Simulation summary

According to DFT-HSE06, BaPtH2 (space group R-3m) has a unit cell volume (hexagonal axes, 12 atoms) of 233.1 Å³.

At the DFT (LDA) level, ZnSr3O (space group Pm-3m) shows a unit-cell volume of 127.4 Å³ and a number of formula units Z of 1.